Simulation summary

formula, symmetry, case, measured, method, remark, result
SiTeCl, C2/m, -, -, r²SCAN+rVV10, -, electron DOS mass mde 1.3 m₀; NC (300 K) 3.9e+19 cm⁻³; gap to the next-higher conduction band 0.83 eV; hole effective mass 1.0 m₀; valence band DOS mass 1.2 m₀; 300 K effective density of valence-band states NV 3.3e+19 cm⁻³
Rb2H2S, "C2/c, no. 15", -, -, PET-MAD-S 1.6 (machine-learned potential), -, min. optical phonon freq. at Γ (imag. as negative) 28.80 cm^-1
yttrium oxysulfide (Y2O2S), "P63/mmc, no. 194", -, Y2O2S (P-3m1): refractive index = 2.16, r²SCAN shifted to the HSE06 gap, -, static refractive index n(0) 2.15; electronic part of the relative permittivity (εel) 4.63; n(589 nm) 2.21; double refraction at long wavelengths 0.011; birefringence at a wavelength of 589 nm 0.011; Vd 29
Ge7Si9, "Pm, no. 6", hole carriers, -, r²SCAN with spin–orbit coupling, "The undoped crystal's own electrons and holes change the coefficient by 10 μV/K or more up to 10¹⁸ per cm³ at 600 K and up to 10¹⁹ at 900 K, and the second set's often at heavier doping and lower temperature too. Those values hang on the gap, and on giving electrons and holes the same relaxation time. r2SCAN usually makes a gap too narrow. HSE06 gives these bands a gap of 0.95 eV", Seebeck coefficient S at T = 300 K and doping concentration 1e+18 cm⁻³ 419 μV/K; Seebeck coefficient S at T = 300 K and doping concentration 1e+19 cm⁻³ 238 μV/K; Seebeck coefficient S at T = 300 K and doping concentration 1e+20 cm⁻³ 99 μV/K; Seebeck coefficient S at T = 300 K and doping concentration 1e+21 cm⁻³ 29 μV/K
Zn11NiZr, "C2/m, no. 12", -, -, DFT (r2SCAN), -, volume per atom 14.2 Å^3/atom
Ga2Ru2SrB, "P4/mmm, no. 123", -, -, DFT (r2SCAN), "metallic, and in good metals electrons carry most of the heat", B/G 1.38; longitudinal elastic wave velocity (vl) 5.65 km s⁻¹; transverse speed of sound 3.43 km s⁻¹; average speed of sound 3.79 km s⁻¹; characteristic Debye temperature Θ 441 K; κ_min 1.1 W/m-K
Pd8Mn2As, "P4/mmm, no. 123", -, -, r²SCAN with spin–orbit coupling, -, MCA constant -0.50 MJ/m³; magnetocrystalline anisotropy energy -0.26 meV per magnetic atom
Ga2ZnSe3Te, "C2, no. 5", -, -, hybrid DFT (HSE06), -, "D_calc 5.182 g/cm³; average nearest-neighbor distance ⟨dNN⟩ 2.465 Å; lattice constant a 7.994 Å; cell parameter along the b axis 11.18 Å; lattice parameter c 8.166 Å; ∠(a, c) of the conventional cell 90.30 °"
Ca4SrO5, I4/m, -, -, PET-MAD-S 1.6 (machine-learned potential), -, elastic stiffness coefficient c44 68.71 GPa; ν_VRH 0.207; aggregate compressional wave velocity VP 7.215 km s⁻¹; transverse sound velocity vt of the polycrystalline aggregate 4.386 km s⁻¹; ΘD (elastic) 591.3 K
Co3Mo4, "P6/mmm, no. 191", -, -, DFT (r2SCAN), -, DOS at EF 0.72 per eV per atom
Ni2AlSi, P4/mmm, -, -, DFT (r2SCAN), -, bare Drude plasma energy 6.28 eV; unscreened plasma energy (minimum over polarisation directions) 5.30 eV; lowest plasmon excitation energy 20.32 eV; solar absorptivity of the opaque material 41 %; T_vis of a 10 nm film 25 %; width of the photon-energy range with hyperbolic dispersion 0.00 eV
eulytine-type bismuth germanate, -, antisite Ge on the Bi sublattice, -, r²SCAN with HSE06 band edges, -, "E_ZPL (electron capture, initial charge 0) 2.79 eV; E_rel (e⁻ capture at q = 0) 1.17 eV; average vibrational quantum for electron capture by a centre of charge 0 62 meV; lower bound on the Huang–Rhys factor S for electron capture in charge state 0 19.1; classical ΔEb for nonradiative electron capture at charge 0 0.56 eV; luminescence peak if a centre of charge 0 captures an electron radiatively 1.62 eV"
VNbO5(1 0 1) slab, "Pnma, no. 62", terminated by O over 2 O and V, -, DFT (r2SCAN), -, calculated electronic band gap of the surface 0.48 eV
non-crystalline O66.67Si33.33, -, -, -, r²SCAN+rVV10, a learned potential made the glass, average Z*(O) -1.61 e; average Z*(Si) 3.22 e
Sn2CdBeAs4, "I-42m, no. 121", "gap: own, wavelength: 365, period: 100, width: 30, height: 150", -, "r²SCAN+rVV10, with independent particles", -, "n (film, λ = 365 nm) 4.04; 365 nm k value of the film 1.65"
Zr4TiGa, P4/mmm, -, -, PBEsol+DMFT, -, largest screened d-shell local moment in the paramagnetic phase 0.236 μB; maximum short-time (τ = 0) d-shell moment 1.663 μB; mass enhancement factor 1.061